Calculated properties

Q: What does r2SCAN+U give for Sr3MnHf2O9 (P-3m1) (remark: has imaginary modes)?
A: The most imaginary phonon frequency is -124 cm-1, the max. phonon frequency is 870 cm-1 and the ωLO,max at Γ is 870 cm-1.